DFT results

| formula | space group | functional | volume of the conventional unit cell [Å³] | number of formula units Z |
|---|---|---|---|---|
| HgSO₄ | Pmn2₁ | r2SCAN+rVV10 | 150.8 | 2 |